Computed values

At the r²SCAN level, Ca3Sm2PuN6 [C2/m] shows a μ_net without 4f moments of 2 μB per formula unit and a magnetic polarization J with 4f moments omitted of 0.13 T.